First-principles data

- mullite-type Bi$_2$Al$_4$O$_9$: r²SCAN S$_{11}$ at 0 K 6.80 1/TPa, S$_{22}$ at 0 K 6.28 1/TPa, S$_{33}$ at 0 K 4.44 1/TPa, S$_{12}$ at 0 K -2.55 1/TPa, S$_{13}$ at 0 K -0.88 1/TPa, S$_{23}$ at 0 K -1.11 1/TPa
- chalcopyrite ZnGeAs2 in I-42d: r²SCAN S$_{11}$ + S$_{12}$ at 0 K 8.89 1/TPa, S$_{13}$ at 0 K -4.03 1/TPa, S$_{33}$ at 0 K 12.9 1/TPa
- Ti$_2$InN MAX phase: r²SCAN S$_{11}$ + S$_{12}$ at 0 K 4.27 1/TPa, S$_{13}$ at 0 K -1.71 1/TPa, S$_{33}$ at 0 K 5.25 1/TPa